Computed values

Zr4PtCu (Cmmm) / MACE-MPA-0 (machine-learned potential) / min. optical phonon freq. at Γ (imag. as negative) 39.25 cm-1
anti-CdCl2-type Cs2O, interstitial copper / HSE06 / (+1/+2) level relative to the valence band maximum 1.15 eV / (+1/+2) level's depth below the conduction band minimum 1.12 eV
Ba4HfNb9O18 (P4/mmm) / r2SCAN / real permittivity ε′ at 633 nm 6.1 / absorptive part ε_2 of the complex permittivity for 633 nm light 8.5
cubic LaPt2(111) on top of orthorhombic copper germanium telluride (121) / r2SCAN+rVV10 / work of separation 2.46 J m-2 / minimum distance across the interface d_min 2.43 Å / interfacial contact potential -1.59 eV
Ba5AlRu2O11 (Pnma) / r2SCAN / enthalpy of formation -2.54 eV per atom
Nd3BiO6 (R-3) / r2SCAN / enthalpy of formation -3.00 eV per atom
1T-RhTe2 / PBEsol + SOC / temperature coefficient of resistance (TCR) at 300 K 0.35 % per K / electrical resistivity at 77 K 5.3 μΩ·cm / ρ_wire (8 nm, 300 K, best of three axes) 37 μΩ·cm / current-weighted carrier mean free path ℓ (300 K) 5.3 nm / Drude scattering time τ at 300 K 6.8 fs / carrier thermal conductivity at 300 K according to the Wiedemann–Franz law 27 W/(m·K)
CaCdBe(SO4)F4 (I-4m2), ion: Mn2+, site: Ca / r2SCAN+U, scaled to measurement / E_em(Mn²⁺) from r²SCAN+U 2.74 eV
Mg2Au2AsSb (P3m1) / HSE06 (remark: doubtful: it includes the strain energy of another functional's geometry) / enthalpy of formation -0.37 eV per atom
(01-18) Sc15VReRu8Pt7 surface (R3m) / PBEsol / surface energy γ 2.18 J m-2
BaFeF5 (P21/c) / r2SCAN+U / theoretical band gap 3.79 eV
BaPt (P63/mmc) / r2SCAN (remark: without LO-TO splitting) / highest optical phonon frequency at Γ 141 cm-1
Mg4Pd5Au (P4/mmm) / r2SCAN / n(Pd 4d) per atom summed over filled states 9.6 / mean energy of the filled palladium 4d states measured from the Fermi level -3.05 eV / n(Au 5d) per atom summed over filled states 9.8 / mean energy of the filled gold 5d states measured from the Fermi level -4.11 eV
CuScSnTe3 (P21/m) / r2SCAN+rVV10 / theoretical minimum direct band gap with spin-orbit coupling 0.82 eV
GaAlNP (Cc) / PET-OMat-S (machine-learned potential) / enthalpy of formation -0.61 eV per atom
Al2Se5 (I4/m), -1% (001) biaxial strain / PBEsol+D3(BJ)-ATM / min. optical phonon freq. at Γ (imag. as negative) 98.98 cm-1 / average high-frequency dielectric constant 11.69 / zero-frequency electronic refractive index (directional average) 3.420 / n_e − n_o -0.951
ordered Mg0.75Zn0.25Te (P-43m) / r2SCAN+rVV10 / enthalpy of formation -0.89 eV per atom
Zr2VMn3 (R-3m) / r2SCAN / magnetization M 0.69 μB per atom
Rb3Be2F8 (R-3m) / r2SCAN / unscreened free-electron (Drude) plasma energy 0.47 eV / lowest of the three principal unscreened plasma energies 0.36 eV / ħω of the lowest plasmon 0.73 eV / photon-energy span of the clear window above the plasmon 0.00 eV / solar absorptance of an opaque sample 96 % / T_lum (film thickness 10 nm) 94 %
(10-10) Co2Ni7 surface (P-31m), outermost layer a half-occupied layer of Ni, subsurface CoNi2 / r2SCAN / azimuthally averaged tensile surface stress 2.0 N/m
CuCo2F9 (C2) / r2SCAN+U / m_h* (∥ a) 6.7 mₑ / hole effective mass along b 21 mₑ
cubic cadmium selenide (100)/cubic zinc diselenide (100) interface / r2SCAN+rVV10 with HSE06 band edges / hole barrier from CdSe into ZnSe2 -0.493 eV / electron barrier from ZnSe2 into CdSe -0.756 eV
Ir2Ni (P-3m1) / r2SCAN / min. optical phonon freq. at Γ (imag. as negative) 95.76 cm-1
(1 0 1) BaPdIn6 surface (P4/mmm) / r2SCAN / vacuum work function 3.35 eV
HfTiWAl2Ga (Cm), 1/1 superlattice / PBEsol / cell volume per atom 16.4 Å³/atom
CaLa2SnN (P4/mmm) / HSE06 (remark: without LO-TO splitting) / highest optical phonon frequency at Γ 302 cm-1
(1 1 0) Pr11Ni4In9 surface (Cmmm), outermost layer Pr, subsurface PrIn / r2SCAN / vacuum work function 2.81 eV
RaSrHfSnO6 (F-43m) / r2SCAN / energy above the convex hull 26 meV atom⁻¹ / cohesive energy per atom 6.00 eV per atom / density 8.24 g/cm^3 / formation energy per atom including spin-orbit coupling -3.003 eV per atom
SrLaON (R3m) / r2SCAN / conduction-band effective mass 0.63 mₑ
C10H16N2O4 (P21) / r2SCAN+rVV10 / bulk elastic modulus 12 GPa
BaMg4Zn4 (P42/nmc) / r2SCAN / hyperbolic bandwidth 0.00 eV / avg. Im ε_inter for λ from 800 to 2500 nm 46
CaLa2Bi2 (P4/mbm) / r2SCAN+rVV10 / wavelength at the reflectance minimum 700 nm / reflectance at the local minimum of the reflection spectrum 38 %